DFT results

compound & space group & theory & result \\
\hline
NiPd4Al & Cmmm & DFT-r2SCAN & plasma frequency 3.42 eV; v$_{F}$,rms 3.52 ×10⁵ m/s; bulk resistivity × electron mean free path 18.7 ×10⁻¹⁶ Ω m²; ħω_p,min 2.89 eV; largest principal plasma frequency 3.83 eV; resistivity scaling figure of merit ρλ for the best axis 14.4 ×10⁻¹⁶ Ω m² \\
TaFeCoGa & F$\bar{4}$3m, no. 216 & DFT-r2SCAN & plasma frequency 3.66 eV; v$_{F}$,rms 4.88 ×10⁵ m/s; bulk resistivity × electron mean free path 18.7 ×10⁻¹⁶ Ω m² \\
Sr$_{2}$ZnSn$_{2}$ & C2/m, no. 12 & DFT-r2SCAN & plasma frequency 1.33 eV; v$_{F}$,rms 4.65 ×10⁵ m/s; bulk resistivity × electron mean free path 139 ×10⁻¹⁶ Ω m²; ħω_p,min 1.02 eV; largest principal plasma frequency 1.72 eV; resistivity scaling figure of merit ρλ for the best axis 87.0 ×10⁻¹⁶ Ω m² \\
KSr$_{3}$Cu$_{4}$Cl$_{12}$ & R32, no. 155 & r²SCAN+U+rVV10 & plasma frequency 0.25 eV; v$_{F}$,rms 0.29 ×10⁵ m/s; bulk resistivity × electron mean free path 262 ×10⁻¹⁶ Ω m²; ħω_p,min 0.17 eV; largest principal plasma frequency 0.28 eV; resistivity scaling figure of merit ρλ for the best axis 216 ×10⁻¹⁶ Ω m² \\
CrFeZn$_{2}$ & P4mm, no. 99 & DFT-r2SCAN & plasma frequency 3.85 eV; v$_{F}$,rms 4.49 ×10⁵ m/s; bulk resistivity × electron mean free path 16.9 ×10⁻¹⁶ Ω m²; ħω_p,min 2.92 eV; largest principal plasma frequency 4.24 eV; resistivity scaling figure of merit ρλ for the best axis 14.3 ×10⁻¹⁶ Ω m² \\
La$_{5}$ScMg$_{4}$ & P4/mmm, no. 123 & DFT-r2SCAN & plasma frequency 2.71 eV; v$_{F}$,rms 2.99 ×10⁵ m/s; bulk resistivity × electron mean free path 22.4 ×10⁻¹⁶ Ω m²; ħω_p,min 1.76 eV; largest principal plasma frequency 3.07 eV; resistivity scaling figure of merit ρλ for the best axis 17.4 ×10⁻¹⁶ Ω m² \\
TiNb$_{2}$V & P4/mmm, no. 123 & DFT-r2SCAN & plasma frequency 5.35 eV; v$_{F}$,rms 4.00 ×10⁵ m/s; bulk resistivity × electron mean free path 7.17 ×10⁻¹⁶ Ω m²; ħω_p,min 5.28 eV; largest principal plasma frequency 5.39 eV; resistivity scaling figure of merit ρλ for the best axis 7.09 ×10⁻¹⁶ Ω m² \\
Co$_{5}$Pd & Cmmm, no. 65 & DFT-r2SCAN & plasma frequency 6.74 eV; v$_{F}$,rms 4.76 ×10⁵ m/s; bulk resistivity × electron mean free path 6.93 ×10⁻¹⁶ Ω m²; ħω_p,min 6.56 eV; largest principal plasma frequency 6.89 eV; resistivity scaling figure of merit ρλ for the best axis 6.31 ×10⁻¹⁶ Ω m² \\
Fe$_{6}$BP & C2, no. 5 & DFT-r2SCAN & plasma frequency 2.75 eV; v$_{F}$,rms 2.48 ×10⁵ m/s; bulk resistivity × electron mean free path 21.7 ×10⁻¹⁶ Ω m²; ħω_p,min 2.20 eV; largest principal plasma frequency 3.28 eV; resistivity scaling figure of merit ρλ for the best axis 16.6 ×10⁻¹⁶ Ω m² \\
BaMg$_{2}$AgSi & I4mm, no. 107 & DFT-r2SCAN & plasma frequency 3.92 eV; v$_{F}$,rms 6.01 ×10⁵ m/s; bulk resistivity × electron mean free path 19.7 ×10⁻¹⁶ Ω m²; ħω_p,min 3.71 eV; largest principal plasma frequency 4.30 eV; resistivity scaling figure of merit ρλ for the best axis 19.3 ×10⁻¹⁶ Ω m² \\
Ti3Cu4Ge4 & Immm & DFT-r2SCAN & plasma frequency 2.66 eV; v$_{F}$,rms 3.27 ×10⁵ m/s; bulk resistivity × electron mean free path 25.5 ×10⁻¹⁶ Ω m²; ħω_p,min 2.34 eV; largest principal plasma frequency 3.05 eV; resistivity scaling figure of merit ρλ for the best axis 19.9 ×10⁻¹⁶ Ω m² \\
Au$_{4}$Sn$_{2}$GeBi & I4/mmm, no. 139 & DFT-r2SCAN & plasma frequency 8.32 eV; v$_{F}$,rms 11.8 ×10⁵ m/s; bulk resistivity × electron mean free path 8.94 ×10⁻¹⁶ Ω m²; ħω_p,min 8.21 eV; largest principal plasma frequency 8.55 eV; resistivity scaling figure of merit ρλ for the best axis 8.61 ×10⁻¹⁶ Ω m² \\
UPdBa$_{2}$S$_{5}$ & Cmc2$_{1}$ & r²SCAN+rVV10 & plasma frequency 1.94 eV; v$_{F}$,rms 2.86 ×10⁵ m/s; bulk resistivity × electron mean free path 41.9 ×10⁻¹⁶ Ω m²; ħω_p,min 0.22 eV; largest principal plasma frequency 3.23 eV; resistivity scaling figure of merit ρλ for the best axis 15.3 ×10⁻¹⁶ Ω m² \\
HfCuGa & P$\bar{6}$m2, no. 187 & DFT-r2SCAN & plasma frequency 2.89 eV; v$_{F}$,rms 5.08 ×10⁵ m/s; bulk resistivity × electron mean free path 31.9 ×10⁻¹⁶ Ω m²; ħω_p,min 2.05 eV; largest principal plasma frequency 3.22 eV; resistivity scaling figure of merit ρλ for the best axis 26.4 ×10⁻¹⁶ Ω m² \\
CaPd$_{4}$In & F$\bar{4}$3m, no. 216 & DFT-r2SCAN & plasma frequency 4.18 eV; v$_{F}$,rms 5.19 ×10⁵ m/s; bulk resistivity × electron mean free path 15.0 ×10⁻¹⁶ Ω m² \\
La$_{2}$Ag$_{12}$Al$_{5}$ & R$\bar{3}$m, no. 166 & DFT-r2SCAN & plasma frequency 3.81 eV; v$_{F}$,rms 5.04 ×10⁵ m/s; bulk resistivity × electron mean free path 18.9 ×10⁻¹⁶ Ω m²; ħω_p,min 3.50 eV; largest principal plasma frequency 3.95 eV; resistivity scaling figure of merit ρλ for the best axis 17.6 ×10⁻¹⁶ Ω m² \\